DFT results

CsBi2CuSe4 (Cmc21, orthorhombic) by an optimally tuned hybrid (PBE-based) => tuned SR EXX fraction 29.7 %, spatial spread of the Wannier orbital on which the hybrid functional is tuned 2.63 Å²
AgMg2InSe4 (Pmn21, orthorhombic) by an optimally tuned hybrid (PBE-based) => tuned SR EXX fraction 35.2 %, spatial spread of the Wannier orbital on which the hybrid functional is tuned 2.45 Å²
Ag2BeSnSe4 (I-4, tetragonal) by an optimally tuned hybrid (PBE-based) => tuned SR EXX fraction 31.0 %, spatial spread of the Wannier orbital on which the hybrid functional is tuned 2.43 Å²
K2Ga4O7 (P-31m, trigonal) by an optimally tuned hybrid (PBE-based) => tuned SR EXX fraction 29.9 %, spatial spread of the Wannier orbital on which the hybrid functional is tuned 1.08 Å²